Computed values

According to r2SCAN, YbPtIn2 (#63) has a density of 11.15 g/cm³, a cohesive energy of 3.97 eV/atom and a states at Fermi level of 0.75 per eV per atom.

At the r²SCAN+rVV10 level, Cs7Cu2Cl11 (#2) shows a density of 3.91 g/cm³, an energy above competing phases of 56 meV/atom and a cohesive energy of 3.27 eV/atom.

According to r2SCAN, WI2Cl2 (Cmmm) has a density of 5.35 g/cm³, an energy above competing phases of 73 meV/atom, a cohesive energy of 3.15 eV/atom and a states at Fermi level of 0.54 per eV per atom.

According to r²SCAN+rVV10, ordered Ge0.875Si0.125AsSe (#43) has a density of 4.72 g/cm³, an energy above competing phases of 21 meV/atom and a cohesive energy of 3.51 eV/atom.

At the r²SCAN+rVV10 level, Bi2ZnO2Cl4 (#115) shows a density of 5.92 g/cm³ and a cohesive energy of 3.43 eV/atom.

According to PBE, NaBiTe2 (#166) has a density of 6.01 g/cm³, an energy above competing phases of -45 meV/atom and a cohesive energy of 2.66 eV/atom.

According to r2SCAN, YZrSi (P4/nmm) has a density of 5.04 g/cm³, a cohesive energy of 5.54 eV/atom and a states at Fermi level of 0.711 per eV per atom.

According to r²SCAN+rVV10, lead hydroxide (#43) has a density of 6.39 g/cm³ and a cohesive energy of 3.81 eV/atom. In the lab, Pb(OH)2 (phase not stated) shows a density of 5.69 g/cm³.

At the LDA level, CsCd5Tl4 (#183) shows a density of 8.80 g/cm³ and a states at Fermi level of 0.46 per eV per atom.

According to r2SCAN, Cs4P2O7 (#5) has a density of 4.43 g/cm³, an energy above competing phases of 11 meV/atom and a cohesive energy of 4.66 eV/atom.

At the PBE level, BaLa2CoS5 (#140) shows a density of 4.89 g/cm³, an energy above competing phases of 54 meV/atom and a cohesive energy of 5.17 eV/atom.

At the r²SCAN+rVV10 level, vanadium(III) oxybromide (#166) shows a density of 5.10 g/cm³ and a cohesive energy of 5.06 eV/atom. When VOBr (Pmmn) is measured, the density is 4.53 g/cm³ (X-ray density).

According to r2SCAN, NaBiSnS4 (#91) has a density of 4.39 g/cm³, an energy above competing phases of 23 meV/atom and a cohesive energy of 3.32 eV/atom.

According to r²SCAN+U, Rb3CrF6 (Fm-3m) has a density of 3.81 g/cm³.

According to PBEsol, AuAsTe4 (#10) has a density of 8.30 g/cm³ and a states at Fermi level of 0.57 per eV per atom.

At the r²SCAN+rVV10 level, P5N5Br10 (#1) shows a density of 3.27 g/cm³, an energy above competing phases of 9 meV/atom and a cohesive energy of 3.23 eV/atom. As measured, P5N5Br10 (Pnma) has a density of 3.18 g/cm³ (single crystal, X-ray).